Gd3Co6Ga2 [Im-3m, no. 229] by PBE+U → ΔHf -0.28 eV/atom
Ba2AlGaSn2H2 [P3m1, no. 156], (1,1) superlattice by HSE06 → ΔHf -0.58 eV/atom